{"formula": "trigonal Bi2STeH2", "sg": "P-3m1", "xc": "DFT (LDA)", "formation enthalpy [eV atom⁻¹]": 0.0}
{"formula": "monoclinic CsLi4Mg2V3Si12O36", "sg": "C2", "xc": "DFT (r2SCAN)", "formation enthalpy [eV atom⁻¹]": -2.9}
{"formula": "rhombohedral AlN", "sg": "R3m", "xc": "r²SCAN+D3(BJ)", "formation enthalpy [eV atom⁻¹]": -1.7, "experimental value": "AlN (wurtzite, P63mc): formation enthalpy -318.4 kJ/mol, or -1.65 eV/atom (300 K)"}
{"formula": "β-NaMnO2", "xc": "r²SCAN+U", "formation enthalpy [eV atom⁻¹]": -2.1}
{"formula": "ZrTi3", "sg": "Pmmn", "xc": "DFT (r2SCAN)", "formation enthalpy [eV atom⁻¹]": 0.0}
{"formula": "Ge0.625Pb0.375Se", "sg": "Pnma", "case": "disordered solid solution", "xc": "r²SCAN+rVV10", "formation enthalpy [eV atom⁻¹]": -0.4}
{"formula": "rhombohedral Mo3Co3Al2", "sg": "R32", "xc": "MACE-MPA-0 (machine-learned potential)", "formation enthalpy [eV atom⁻¹]": -0.1}
{"formula": "orthorhombic Zn5Ge", "sg": "Cmmm", "xc": "DFT (r2SCAN)", "formation enthalpy [eV atom⁻¹]": 0.1}
{"formula": "monoclinic K2Sr3I8", "sg": "C2/m", "xc": "r²SCAN+rVV10", "formation enthalpy [eV atom⁻¹]": -1.8}
{"formula": "tetragonal Fr4RbBr4", "sg": "I4/m", "xc": "r²SCAN+rVV10", "formation enthalpy [eV atom⁻¹]": -1.7}
{"formula": "Ag2In2Se3S", "sg": "C2", "xc": "r²SCAN+rVV10", "formation enthalpy [eV atom⁻¹]": -0.5}
{"formula": "tetragonal NaAcO2", "sg": "I4_1/amd", "xc": "DFT (r2SCAN)", "formation enthalpy [eV atom⁻¹]": -2.8}
{"formula": "Li3Pt2Ge2", "sg": "R-3m", "xc": "DFT (r2SCAN)", "formation enthalpy [eV atom⁻¹]": -0.7}
{"formula": "TiNbAl2", "sg": "P4/mmm", "xc": "DFT (r2SCAN)", "formation enthalpy [eV atom⁻¹]": -0.4}
{"formula": "monoclinic Cd3AsCl3", "sg": "Pm", "xc": "PET-OMAD-S (machine-learned potential)", "formation enthalpy [eV atom⁻¹]": -0.7}
{"formula": "orthorhombic LaIrPt", "sg": "Imma", "xc": "SevenNet-l3i5 (machine-learned potential)", "formation enthalpy [eV atom⁻¹]": -0.9}
{"formula": "orthorhombic ordered In1.5Al0.5P", "sg": "Ibam", "xc": "DFT (r2SCAN)", "formation enthalpy [eV atom⁻¹]": -0.1}
{"formula": "Ag4HF3", "sg": "Pm-3m", "xc": "PET-MAD-S 1.6 (machine-learned potential)", "formation enthalpy [eV atom⁻¹]": -0.7}
{"formula": "CsCl-type CdLa", "sg": "Pm-3m", "xc": "DFT (r2SCAN)", "formation enthalpy [eV atom⁻¹]": -0.4}
{"formula": "SrCo2O4", "sg": "Pmmn", "xc": "DFT (r2SCAN)", "formation enthalpy [eV atom⁻¹]": -1.9}
{"formula": "triclinic VPd5Pt5", "sg": "P1", "xc": "DFT (r2SCAN)", "formation enthalpy [eV atom⁻¹]": -0.2}
{"formula": "rhombohedral Sc4IrPd2Sn", "sg": "R-3m", "xc": "DFT (r2SCAN)", "formation enthalpy [eV atom⁻¹]": -0.9}
{"formula": "Y3WN5", "sg": "R-3m", "xc": "DFT (r2SCAN)", "formation enthalpy [eV atom⁻¹]": -1.5}
{"formula": "Ba6Lu2W3O18", "sg": "R-3m", "xc": "DFT (r2SCAN)", "formation enthalpy [eV atom⁻¹]": -3.1}
{"formula": "triclinic Na2Cd2OTe2", "sg": "P-1", "case": "NSP calculation", "xc": "DFT (r2SCAN)", "formation enthalpy [eV atom⁻¹]": -0.9}
{"formula": "SrLaGaSnO6", "sg": "P21", "xc": "DFT (r2SCAN)", "formation enthalpy [eV atom⁻¹]": -2.7}
{"formula": "ZrAg2", "sg": "Cmcm", "xc": "DFT (r2SCAN)", "formation enthalpy [eV atom⁻¹]": -0.1}
{"formula": "trigonal NaLiZnTe2", "sg": "P3m1", "xc": "r²SCAN+rVV10", "formation enthalpy [eV atom⁻¹]": -0.9}
{"formula": "orthorhombic CoGa2", "sg": "Cmcm", "xc": "DFT (r2SCAN)", "formation enthalpy [eV atom⁻¹]": -0.1}
{"formula": "Ba2Pd3ZnSb4", "sg": "P-4m2", "xc": "r²SCAN+rVV10", "formation enthalpy [eV atom⁻¹]": -0.8}
{"formula": "hexagonal Zr3Sn", "sg": "P6_3/mmc", "xc": "DFT-PBEsol", "formation enthalpy [eV atom⁻¹]": -0.4}
{"formula": "cubic WFe4Pt", "sg": "F-43m", "xc": "DFT (r2SCAN)", "formation enthalpy [eV atom⁻¹]": 0.0}